Mg₇PbGe₄ (Cm), far pair by DFT (r2SCAN) => d_min(Pb–Pb) 3.692 Å